DFT results

manganese monosulfide (MnS) in I-4m2, no. 119; PBE; unit cell volume: 82.62 Å³; number of formula units Z: 2; volume per atom: 20.66 Å³
GaNiPtTi in F-43m, no. 216; r2SCAN; unit cell volume (Z = 4): 222.7 Å³